Calculated properties

monoclinic SrBaSi₄ (P2/m, No. 10) by PET-MAD-S 1.6 (machine-learned potential) => unit cell volume 147.1 Å³, number of formula units Z 1